We ran r²SCAN on Ca₅Pd₄Au (space group P4/mmm, no. 123) and found that its cell volume V is 218.9 Å³ and its number of atoms in the cell is 10.
When MnFeAu4Pd3 (space group P1) is calculated with PBEsol, the cell volume V (9 atoms) is 137.4 Å³.
When CaCe₂N₃ (space group P6₃/mmc, no. 194) is calculated with r²SCAN, the cell volume V (Z = 2) is 193.3 Å³.
We ran PET-MAD-S 1.6 (machine-learned potential) on CdHg3Se2S2 (space group Cmm2) and found that its cell volume V is 443.4 Å³ and its number of formula units Z is 2.
When Sc2Co3Ga (space group P63/mmc) is calculated with PBEsol (remark: doubtful: it relaxed to a cell whose proportions differ from the given one's by over 8%), the cell volume V is 163.0 Å³, the number of atoms in the cell is 12 and the volume per atom is 13.58 Å³.
We ran PBEsol on Sn₃N₄ (tin(IV) nitride) (space group P31c, no. 159) and found that its cell volume V is 473.0 Å³, its number of atoms in the cell is 28 and its volume per atom is 16.89 Å³.
When Co3Pd3C (space group P31m) is calculated with r²SCAN, the cell volume V is 87.36 Å³ and the number of formula units Z is 1.
When BaSrZnSeO₆ (space group F4̄3m, no. 216) is calculated with mBEEF, the cell volume V is 495.5 Å³, the number of atoms in the cell is 40 and the volume per atom is 12.39 Å³.